Computed values

Li2AgGe in R-3m, holes | HSE06+SOC | thermoelectric power (TEP) at 600 K with doping of 1e+18 per cubic centimetre 6 μV K⁻¹ | thermoelectric power (TEP) at 600 K with doping of 1e+19 per cubic centimetre 6 μV K⁻¹ | thermoelectric power (TEP) at 600 K with doping of 1e+20 per cubic centimetre 6 μV K⁻¹ | thermoelectric power (TEP) at 600 K with doping of 1e+21 per cubic centimetre 5 μV K⁻¹
tribarium tungstate (Ba3WO6) in P-1, no. 2, n-type conduction | r2SCAN+SOC | thermoelectric power (TEP) at 600 K with doping of 1e+18 per cubic centimetre -662 μV K⁻¹ | thermoelectric power (TEP) at 600 K with doping of 1e+19 per cubic centimetre -464 μV K⁻¹ | thermoelectric power (TEP) at 600 K with doping of 1e+20 per cubic centimetre -270 μV K⁻¹ | thermoelectric power (TEP) at 600 K with doping of 1e+21 per cubic centimetre -106 μV K⁻¹
ordered Ge0.5Si0.5O2 in P3121, no. 152, holes | r2SCAN+SOC (remark: The holes are so heavy that they may hop rather than move in bands, which the calculation assumes) | thermoelectric power (TEP) at 600 K with doping of 1e+18 per cubic centimetre 848 μV K⁻¹ | thermoelectric power (TEP) at 600 K with doping of 1e+19 per cubic centimetre 649 μV K⁻¹ | thermoelectric power (TEP) at 600 K with doping of 1e+20 per cubic centimetre 451 μV K⁻¹ | thermoelectric power (TEP) at 600 K with doping of 1e+21 per cubic centimetre 253 μV K⁻¹
InAlO3 in R-3, no. 148, holes | HSE06+SOC | thermoelectric power (TEP) at 600 K with doping of 1e+18 per cubic centimetre 839 μV K⁻¹ | thermoelectric power (TEP) at 600 K with doping of 1e+19 per cubic centimetre 641 μV K⁻¹ | thermoelectric power (TEP) at 600 K with doping of 1e+20 per cubic centimetre 443 μV K⁻¹ | thermoelectric power (TEP) at 600 K with doping of 1e+21 per cubic centimetre 250 μV K⁻¹
Ca2InAlS5 in Cmc21, no. 36, holes | r2SCAN+SOC | thermoelectric power (TEP) at 600 K with doping of 1e+18 per cubic centimetre 731 μV K⁻¹ | thermoelectric power (TEP) at 600 K with doping of 1e+19 per cubic centimetre 532 μV K⁻¹ | thermoelectric power (TEP) at 600 K with doping of 1e+20 per cubic centimetre 335 μV K⁻¹ | thermoelectric power (TEP) at 600 K with doping of 1e+21 per cubic centimetre 148 μV K⁻¹
Cu2MgSiS4 in I-42m, no. 121, n-type conduction | HSE06+SOC | thermoelectric power (TEP) at 600 K with doping of 1e+18 per cubic centimetre -434 μV K⁻¹ | thermoelectric power (TEP) at 600 K with doping of 1e+19 per cubic centimetre -246 μV K⁻¹ | thermoelectric power (TEP) at 600 K with doping of 1e+20 per cubic centimetre -129 μV K⁻¹ | thermoelectric power (TEP) at 600 K with doping of 1e+21 per cubic centimetre -99 μV K⁻¹
Mg6ZrO8 in Fm-3m, holes | HSE06+SOC | thermoelectric power (TEP) at 600 K with doping of 1e+18 per cubic centimetre 853 μV K⁻¹ | thermoelectric power (TEP) at 600 K with doping of 1e+19 per cubic centimetre 655 μV K⁻¹ | thermoelectric power (TEP) at 600 K with doping of 1e+20 per cubic centimetre 456 μV K⁻¹ | thermoelectric power (TEP) at 600 K with doping of 1e+21 per cubic centimetre 258 μV K⁻¹
K2S5 in P212121, electrons | HSE06+SOC | thermoelectric power (TEP) at 600 K with doping of 1e+18 per cubic centimetre -670 μV K⁻¹ | thermoelectric power (TEP) at 600 K with doping of 1e+19 per cubic centimetre -472 μV K⁻¹ | thermoelectric power (TEP) at 600 K with doping of 1e+20 per cubic centimetre -277 μV K⁻¹ | thermoelectric power (TEP) at 600 K with doping of 1e+21 per cubic centimetre -100 μV K⁻¹